Simulation summary

Compound & Symmetry & Theory & Result \\
\hline
Li2Pt(OH)6 & P-3 & r²SCAN+rVV10 & unit cell volume (15 atoms) 108.9 Å³ \\
orthorhombic V$_{2}$CSi & Pmn2$_{1}$, No. 31 & HSEsol+SOC & unit cell volume (Z = 2) 88.21 Å³ \\